Simulation summary

1. CeBr2Cl6 (C2/c): r²SCAN+rVV10 shifted to the HSE06 gap theoretical onset above band gap 0.41 eV, onset of direct absorption at 10 per μm 3.43 eV, direct absorption at 589 nm 0.69 per μm, efficiency of an ideal solar cell 0.5 μm thick by direct absorption 19.3 %
2. SrMnIrO6 (P312): r²SCAN+U shifted to the HSE06 gap theoretical onset above band gap 0.28 eV, onset of direct absorption at 10 per μm 2.65 eV, direct absorption at 589 nm 2.3 per μm, efficiency of an ideal solar cell 0.5 μm thick by direct absorption 16.8 %
3. orthorhombic Sc₃BS₆ (Cmc2₁): r²SCAN shifted to the HSE06 gap theoretical onset above band gap 0.20 eV, onset of direct absorption at 10 per μm 3.09 eV, direct absorption at 589 nm 0.00 per μm, efficiency of an ideal solar cell 0.5 μm thick by direct absorption 9.8 %
4. Sr4BiPO (I4mm): r²SCAN shifted to the HSE06 gap + SOC theoretical onset above band gap 0.10 eV, onset of direct absorption at 10 per μm 2.35 eV, direct absorption at 589 nm 7.7 per μm, efficiency of an ideal solar cell 0.5 μm thick by direct absorption 29.2 %